Calculated properties

## Zn2V3O8 [#186]
r2SCAN+U with independent particles and r2SCAN+U's gap, where absorption reaches 1 per μm results
photon energy at which absorption reaches 1 per μm: 0.88 eV

## Li2Nb4O11 [R3c], gap: HSE06, wavelength: 589, thickness: 500
r2SCAN with independent particles and HSE06's gap, where absorption reaches 1 per μm results
remark: by direct transitions alone, 0.24 eV above the indirect gap
photon energy at which absorption reaches 1 per μm: 4.56 eV